DFT results

Formula; Space group; Method; Result
CsRbPbF6; P312; r²SCAN; "electric field gradient (EFG) V_zz at cesium nuclei 1.85 ×10²¹ V/m²; η of the EFG at Cs 0.00; size of the Cs NMR quadrupolar coupling C_Q 0.153 MHz; Cs NQR frequency ν_NQR (highest line) 0.033 MHz; electric field gradient (EFG) V_zz at rubidium nuclei 5.46 ×10²¹ V/m²; η of the EFG at Rb 0.00"
AlScY2; No. 44; r²SCAN; "electric field gradient (EFG) V_zz at scandium nuclei 3.25 ×10²¹ V/m²; η of the EFG at Sc 0.02; size of the Sc NMR quadrupolar coupling C_Q 17.3 MHz; Sc NQR frequency ν_NQR (highest line) 3.71 MHz; electric field gradient (EFG) V_zz at aluminum nuclei 0.39 ×10²¹ V/m²; η of the EFG at Al 0.80"
Ag4HfTe4; I-42m; r2SCAN+rVV10; "electric field gradient (EFG) V_zz at hafnium nuclei 0.76 ×10²¹ V/m²; η of the EFG at Hf 0.00; size of the Hf NMR quadrupolar coupling C_Q 61.6 MHz; Hf NQR frequency ν_NQR (highest line) 13.2 MHz; electric field gradient (EFG) V_zz at tellurium nuclei -3.84 ×10²¹ V/m²; η of the EFG at Te 0.56"
IrRhTi4; No. 12; r²SCAN; electric field gradient (EFG) V_zz at rhodium nuclei -1.30 ×10²¹ V/m²
Mn3PtS8; No. 166; r2SCAN+rVV10; "electric field gradient (EFG) V_zz at manganese nuclei -0.74 ×10²¹ V/m²; η of the EFG at Mn 0.84; size of the Mn NMR quadrupolar coupling C_Q 5.94 MHz; Mn NQR frequency ν_NQR (highest line) 1.61 MHz"
BaCu9Ge4; No. 140; r²SCAN; "electric field gradient (EFG) V_zz at barium nuclei -2.12 ×10²¹ V/m²; η of the EFG at Ba 0.00; size of the Ba NMR quadrupolar coupling C_Q 12.1 MHz; Ba NQR frequency ν_NQR (highest line) 6.05 MHz; electric field gradient (EFG) V_zz at germanium nuclei 6.35 ×10²¹ V/m²; η of the EFG at Ge 0.44"
Li2AlO(BO3); P21/c; r²SCAN; "electric field gradient (EFG) V_zz at aluminum nuclei 1.53 ×10²¹ V/m²; η of the EFG at Al 0.40; size of the Al NMR quadrupolar coupling C_Q 5.43 MHz; Al NQR frequency ν_NQR (highest line) 1.58 MHz; electric field gradient (EFG) V_zz at boron nuclei 2.73 ×10²¹ V/m²; η of the EFG at B 0.38"
Bi2Sc6W; No. 189; r²SCAN; "electric field gradient (EFG) V_zz at tungsten nuclei 27.8 ×10²¹ V/m²; η of the EFG at W 0.00; electric field gradient (EFG) V_zz at bismuth nuclei 2.31 ×10²¹ V/m²; η of the EFG at Bi 0.00; size of the Bi NMR quadrupolar coupling C_Q 23.6 MHz; Bi NQR frequency ν_NQR (highest line) 3.93 MHz"
Cs3GaO3; No. 12; r²SCAN; "electric field gradient (EFG) V_zz at gallium nuclei 8.51 ×10²¹ V/m²; η of the EFG at Ga 0.19; size of the Ga NMR quadrupolar coupling C_Q 35.2 MHz; Ga NQR frequency ν_NQR (highest line) 17.7 MHz"
B4CuLu2O10; No. 14; r2SCAN+U; "electric field gradient (EFG) V_zz at lutetium nuclei 18.4 ×10²¹ V/m²; η of the EFG at Lu 0.37; size of the Lu NMR quadrupolar coupling C_Q 1549 MHz; Lu NQR frequency ν_NQR (highest line) 327 MHz; electric field gradient (EFG) V_zz at copper nuclei -17.5 ×10²¹ V/m²; η of the EFG at Cu 0.52"
Cs2I6InSb; No. 148; r2SCAN+rVV10; "electric field gradient (EFG) V_zz at cesium nuclei 0.77 ×10²¹ V/m²; η of the EFG at Cs 0.00; size of the Cs NMR quadrupolar coupling C_Q 0.064 MHz; Cs NQR frequency ν_NQR (highest line) 0.014 MHz; electric field gradient (EFG) V_zz at indium nuclei 0.48 ×10²¹ V/m²; η of the EFG at In 0.00"
Ag2HgGeSe4; I-42m; r2SCAN+rVV10; "electric field gradient (EFG) V_zz at silver nuclei -3.86 ×10²¹ V/m²; η of the EFG at Ag 0.00; η of the EFG at Ge 0.00"
Sc2Pt2Si; C2/c; r²SCAN; "electric field gradient (EFG) V_zz at scandium nuclei -2.21 ×10²¹ V/m²; η of the EFG at Sc 0.77; size of the Sc NMR quadrupolar coupling C_Q 11.8 MHz; Sc NQR frequency ν_NQR (highest line) 2.36 MHz; electric field gradient (EFG) V_zz at silicon nuclei 1.70 ×10²¹ V/m²; η of the EFG at Si 0.20"
K2Se6Sr2U; No. 12; r2SCAN+rVV10; "electric field gradient (EFG) V_zz at potassium nuclei -0.93 ×10²¹ V/m²; η of the EFG at K 0.42; size of the K NMR quadrupolar coupling C_Q 1.36 MHz; K NQR frequency ν_NQR (highest line) 0.701 MHz; electric field gradient (EFG) V_zz at strontium nuclei 2.46 ×10²¹ V/m²; η of the EFG at Sr 0.01"
TaCoRh2; P4/mmm; r²SCAN; "electric field gradient (EFG) V_zz at tantalum nuclei -1.57 ×10²¹ V/m²; η of the EFG at Ta 0.00; size of the Ta NMR quadrupolar coupling C_Q 121 MHz; Ta NQR frequency ν_NQR (highest line) 25.9 MHz; electric field gradient (EFG) V_zz at cobalt nuclei -4.23 ×10²¹ V/m²; η of the EFG at Co 0.00"
KO8RhS2; No. 12; r²SCAN; "electric field gradient (EFG) V_zz at sulfur nuclei -2.68 ×10²¹ V/m²; η of the EFG at S 0.23; size of the S NMR quadrupolar coupling C_Q 4.49 MHz; S NQR frequency ν_NQR (highest line) 2.27 MHz"